- CdBe4Te5 in I-4m2, p-type transport: HSE06 with spin–orbit coupling largest ratio of power factor to scattering time at 300 K 5.3 ×10¹⁰ W/(m K² s), largest ratio of power factor to scattering time at 600 K 14 ×10¹⁰ W/(m K² s), largest ratio of power factor to scattering time at 900 K 26 ×10¹⁰ W/(m K² s)
- TaS2, sheet, -1.2% uniaxial strain in its plane, at right angles to a shortest lattice vector: DFT (LDA) work function Φ 6.2 eV
- AgInS2 in R-3m: DFT (r2SCAN) hole effective mass in the ab plane 0.64 m_e, hole effective mass along c 0.36 m_e
- C7H6ClNO2 in P-1: DFT (LDA) (remark: doubtful) electron band mass 4.74 m_e
- BaSrPb2Br8 in Pmmm: hybrid DFT (HSE06) theoretical minimum direct energy gap 3.53 eV, theoretical fundamental gap including spin–orbit effects 3.09 eV, theoretical spin-orbit-corrected direct band-gap energy 3.09 eV
- Ca2PtGa3 in P6_3/mmc: DFT (r2SCAN) unscreened free-carrier plasma energy ħω_p 3.60 eV, smallest eigenvalue of the unscreened plasma frequency tensor 2.99 eV, lowest volume plasmon energy E_p 13.76 eV, Q_LSP (−ε′/ε″) at 633 nm 0.13, α_s (opaque sample) 43 %, visible transmittance T_vis at a film thickness of 10 nm 23 %
- IrO2–GaN(0001) interface: DFT (r2SCAN) energy per unit interface area -1.44 J m⁻²
- C8H14INO2Si in P21: r2SCAN+rVV10 electron effective mass at 4° from c* 13 m_e, m_e* along b 20 m_e, effective mass of electrons at an angle of 4° to the crystallographic a axis 22 m_e
- BaY2O4 in Cmcm, at a temperature of 600 K: DFT (r2SCAN) median phonon MFP for thermal transport 14 nm, κ-weighted median phonon speed 3.0 km/s, median heat-carrier lifetime 4.7 ps
- Ti4AlC3 in P63/mmc: DFT (r2SCAN) incompressibility 183 GPa
- CsCl-type HfOs: r2SCAN with spin–orbit coupling (remark: The undoped crystal's own electrons and holes change the coefficient by 10 μV/K or more up to 10²¹ per cm³ at 300 K, up to 10²¹ at 600 K and up to 10²¹ at 900 K, and the second set's often at heavier doping and lower temperature too. Those values hang on the overlap, and on giving electrons and holes the same relaxation time. HSE06 gives these bands no gap) S (undoped, τ ∝ 1/DOS, 300 K) 2 μV/K, S (undoped, τ ∝ 1/DOS, 600 K) 5 μV/K, S (undoped, τ ∝ 1/DOS, 900 K) 7 μV/K
- AgAlSSe in I212121: DFT (r2SCAN) softest optical mode frequency at q = 0 (negative if unstable) 20.05 cm⁻¹, mean phonon thermal conductivity κ_ph at a temperature of 300 K 0.823 W/mK, average κ_L at 300 K (isotopically pure) 0.825 W/mK